DFT results

| Crystal | Symmetry | Theory | a-axis CTE at room temperature [10⁻⁶/K] | α<sub>b</sub> (300 K) [10⁻⁶/K] | Lattice thermal expansion coefficient (1/c)(dc/dT) at room temperature [10⁻⁶/K] |
|---|---|---|---|---|---|
| Ca<sub>3</sub>BN<sub>3</sub> | P4/mmm, no. 123 | r2SCAN meta-GGA | 13.8 | 13.8 | 8.6 |